First-principles data

When K4NiP2 in R-3m, rhombohedral is calculated with PET-OMat-S (machine-learned potential) (remark: not the ground state), the unit cell volume (hexagonal axes) is 703.2 Å³, the number of atoms in the cell is 21 and the volume per atom is 33.48 Å³.

We ran HSE12s on TiHfMoC3 in Imm2 and found that its unit cell volume is 128.4 Å³ and its number of atoms in the cell is 12.

We ran r²SCAN on Sr3Ni2Ga3 in Cmcm, orthorhombic and found that its unit cell volume is 755.8 Å³, its number of formula units Z is 4 and its volume per atom is 23.62 Å³.

When AgHg2InS4 in I-42m, tetragonal is calculated with PET-MAD-S 1.6 (machine-learned potential), the unit cell volume is 405.5 Å³ and the number of formula units Z is 2.